First-principles data

When Y4GeO8 [Pnma] (at 300 K) is calculated with r²SCAN, the cubic force at classical thermal amplitudes (% of harmonic) is 14, the Γ_4ph as a percentage of Γ_total for heat-carrying phonons is 16 and the wave-like tunneling share of κL in percent is 16.

When V4ZnAl [P4/mmm] is calculated with r²SCAN, the highest magnetic moment on any atom is 1.24 μ_B, the saturation magnetisation μ_0M_s is 0.00 T, the absolute DOS spin polarization at EF is 0.00 % and the energy gain of the FM state over the most stable alternative spin configuration is -18 meV per magnetic atom.

We ran r2SCAN+U on Na2FeAlO4 [P2_1] and found that its shear modulus μ is 36 GPa and its elastic modulus (E) is 95 GPa.

When RbBaAs3 [C2/m] is calculated with r2SCAN+rVV10, the m*_DOS (electrons) is 3.2 m_0, the effective density of states in the conduction band at 300 K is 1.5e+20 cm⁻³, the energy separation to the next conduction band is 0.16 eV, the hole mass is 2.5 m_0, the density-of-states mass md* for holes is 3.3 m_0 and the valence band effective density of states Nv at 300 K is 1.5e+20 cm⁻³.

When orthorhombic silver nitrate is calculated with r²SCAN, the silver 4d occupation number per atom is 9.9, the DOS-weighted average of E − E_VBM over occupied Ag 4d states is -1.64 eV, the nitrogen 2p occupation number per atom is 1.8, the DOS-weighted average of E − E_VBM over occupied N 2p states is -8.81 eV, the oxygen 2p occupation number per atom is 4.5 and the DOS-weighted average of E − E_VBM over occupied O 2p states is -4.41 eV.

When Br substituting for Te (site 3 of 6) in BiInSb2Te6 [Cm] (1 in 18) is calculated with HSE06+D3(BJ) (remark: doubtful: it includes the strain energy of another functional's geometry), the substitutional energy is -0.29 eV.

When PtNb8S20 [C2/m] is calculated with r2SCAN+rVV10, the Fermi-level DOS projected onto Pt 5d orbitals (per eV per Pt atom) is 0.073, the Fermi-level DOS projected onto Nb 4d orbitals (per eV per Nb atom) is 0.61 and the Fermi-level DOS projected onto S 3p orbitals (per eV per S atom) is 0.10.

When a sheet of Sn3Pt2S10 [C2/m] (1 layer) is calculated with SevenNet-0+D3(BJ) (machine-learned potential), the energy of cleavage is 0.38 J m⁻².